Simulation summary

Crystal, Symmetry, Theory, Remark, Result
Gd2Pd2In, P4/mbm, r2SCAN, -, cell volume 224.5 Å³; number of atoms in the cell 10
BaCuAs2, Cmcm, SevenNet-l3i5 (machine-learned potential), -, volume of the conventional unit cell 377.4 Å³; number of formula units Z 4
tetragonal Li3HgCd2Sb3, I-4m2, r²SCANh, -, conventional cell volume 445.3 Å³; number of atoms in the cell 18
tetragonal Mg4GaSn, P4/mmm, r²SCAN+D3(BJ)-ATM, -, unit cell volume (Z = 1) 142.3 Å³; volume per atom 23.72 Å³
orthorhombic Li8Ni2Rh5B4, Amm2, r2SCAN, -, cell volume 432.1 Å³; number of atoms in the cell 38; volume per atom 11.37 Å³
tetragonal B4P2AsSb, P-4m2, r2SCAN, -, unit cell volume 109.0 Å³; number of formula units Z 1; volume per atom 13.62 Å³
monoclinic ordered PbSi0.5Ge1.5, Cm, r²SCAN+SOC, -, unit-cell volume 332.1 Å³; number of atoms in the cell 12
tetragonal Cr2GaGe, I4/mmm, r2SCAN, -, conventional cell volume (8 atoms) 118.3 Å³; volume per atom 14.79 Å³
rhombohedral ordered Sn0.6Si0.3Ge0.1, R3m, HISS, -, volume of the unit cell (hexagonal axes) 851.8 Å³; number of atoms in the cell 30; volume per atom 28.39 Å³
orthorhombic Pb7HgTe8, Pmmm, HSE06, -, cell volume V (16 atoms) 540.9 Å³
tetragonal AlO, I4/mmm, OFR2, -, volume of the conventional unit cell (8 atoms) 102.2 Å³; volume per atom 12.78 Å³
orthorhombic Cu2SiS3, Cmc2_1, r²SCAN+rVV10, -, cell volume 414.0 Å³; number of atoms in the cell 24
cubic CoV, Pm-3m, r2SCAN, -, volume of the conventional unit cell 24.11 Å³; number of formula units Z 1
L12 CrPd3, Pm-3m, MACE-MPA-0 (machine-learned potential), not the ground state, cell volume 60.41 Å³; number of formula units Z 1; volume per atom 15.10 Å³
KBO2, R-3c, r²SCAN0, -, "unit cell volume (hexagonal axes, Z = 18) 1009 Å³; volume per atom 14.01 Å³"
CaLaMgTaO6, P21, r2SCAN, -, volume of the unit cell (20 atoms) 246.0 Å³